compound  symmetry  case  measured  theory  formation enthalpy [eV atom⁻¹]
MgBe<sub>3</sub>Si<sub>4</sub>N<sub>8</sub>  P2<sub>1</sub>  -  -  r²SCAN  -1.4
Sr3OsO6  P21/c  -  -  GGA-PBE  -2.2
Tl2InBr3  Cmcm  -  -  r2SCAN+rVV10  -0.9
PbFCl-type CaBrF  P4/nmm  -  -  vdW-DF3-opt2  -3.1
KLuMgS3  Cmcm  -  -  HSE06+D3  -1.9
LuCu<sub>4</sub>Be  R3m  -  -  r²SCAN  -0.2
AgHgTeI  Pmma  -  -  r2SCAN+rVV10  -0.2
ScInGa<sub>2</sub>O<sub>6</sub>  P-6m2  superlattice with a 2 + 2 repeat  -  GGA-PBE  -2.2
Sc(OH)2Br  P63/mmc  -  -  r2SCAN+rVV10  -2.0
Sr<sub>6</sub>In<sub>4</sub>Pb  P4/mmm  -  -  r²SCAN  -0.6
K<sub>3</sub>NbO<sub>4</sub>  P6<sub>3</sub>mc  -  -  r²SCAN  -2.4
K<sub>2</sub>ZnTiSe<sub>4</sub>  I-4  -  -  r2SCAN+rVV10  -1.2
Na<sub>3</sub>PS<sub>4</sub>  I-43m  -  -  r2SCAN+rVV10  -1.1
MoAl<sub>2</sub>  P6/mmm  -  -  GGA-PBEsol  -0.1
Al<sub>2</sub>TeS<sub>2</sub>  R3m  -  -  HSEsol  -0.9
WZn<sub>7</sub>  Fm-3m  -  -  r²SCAN  0.1
Yb<sub>3</sub>Ga<sub>8</sub>  Immm  -  -  r²SCAN  -0.5
WRe2Al  Fm-3m  -  -  r²SCAN  -0.2
ZrBr2Cl2  P2/c  -  -  HSE06+D3  -1.8
Tl3HgBr5  I4/mcm  -  -  r2SCAN+rVV10  -0.8
CsAu<sub>4</sub>  P-6m2  -  -  r²SCAN  -0.1
CsRbNi2F6  P4/mmm  -  -  r2SCAN+U  -2.6
PbGeTe<sub>3</sub>  P2<sub>1</sub>/c  -  -  r2SCAN+rVV10  -0.2
BPS<sub>4</sub>  I222  -  -  HSE  -0.4
vacancy-ordered double perovskite Cs<sub>2</sub>TiCl<sub>6</sub>  -  -  formation enthalpy = -1797 kJ/mol  r²SCAN  -2.2
CaSc<sub>3</sub>SbTe<sub>4</sub>  P2<sub>1</sub>/m  -  -  r²SCAN  -1.5
Y<sub>2</sub>CuGe<sub>2</sub>  C2/m  -  -  r²SCAN  -0.8
ZrTiSi  R3m  -  -  DFT-LDA  -0.3
Li<sub>3</sub>Ga<sub>5</sub>Si<sub>2</sub>  P-4m2  -  -  r²SCAN  -0.1
InB2N2P  I-4m2  -  -  r2SCAN+rVV10  -0.1
RuCeB2  Pnma  -  -  GGA-PBE  -0.6
AgCuS  Pnma  -  -  r²SCAN  -0.1